First-principles data

Within r2SCAN, AgTaS3 (space group Cmcm) is found to have a magnetic moment per formula unit of 0.00 μB.
AgAuSb2 (space group P-3m1) was studied in r2SCAN, where its net magnetic moment equals 0.00 μB/formula unit.
Within WC, LiLa$_{2}$FeO$_{6}$ (lithium lanthanum iron oxide) (space group R$\bar{3}$, no. 148) (remark: not the ground state) is found to have a net moment per formula unit of 3.0 μB.
Within r2SCAN, La$_{2}$Pd$_{5}$Ge$_{2}$ (lanthanum palladium germanide) (space group P4/mmm, no. 123) is found to have a total spin moment of 0.00 μB/formula unit.
Within r2SCAN, K5O (space group Cmcm) is found to have a total magnetic moment of 0.00 μB/formula unit.
Within r2SCAN, BaSr$_{3}$Y$_{2}$Os$_{2}$O$_{12}$ (space group Pn$\bar{3}$, no. 201) is found to have a net moment of 0.00 μB/formula unit.
Within r²SCAN+U, NaMoO$_{2}$ (sodium molybdenum oxide) (space group R$\bar{3}$m, no. 166) is found to have a total magnetic moment of 0.00 μB per formula unit.
WSiB (space group Cmcm, no. 63) was studied in r2SCAN, where its net magnetic moment equals 0.00 μB per formula unit.
RuAs$_{3}$O$_{7}$ (space group C222$_{1}$, no. 20) was studied in r2SCAN, where its total magnetic moment per formula unit equals 0.00 μB.
Within vdW-DF-cx, C15 ZrCo2 (space group Fd-3m) is found to have a magnetic moment of 0.00 μB per formula unit.
Within r2SCAN, LaTi(BO3)2 (space group R-3) is found to have a total magnetic moment of 1.0 μB/formula unit.
RuNbO4 (space group Cmmm) was studied in LAK, where its magnetic moment per formula unit equals 1.19 μB.
Within r²SCAN+rVV10, CaNd2Te4 (space group I-42d) (remark: 4f moments left out) is found to have a net moment per formula unit of 0.00 μB.
Within r2SCAN, Co$_{6}$IrPd intermetallic (space group Fm$\bar{3}$m, no. 225) is found to have a magnetic moment of 13.19 μB per formula unit.
Within r2SCAN, KSr2Cu2Br2 (space group P-6m2) is found to have a net moment of 0.00 μB/formula unit.
Within r2SCAN, HfGeVN$_{4}$ (space group P4$_{1}$22, no. 91) is found to have a net magnetic moment of 0.00 μB/formula unit.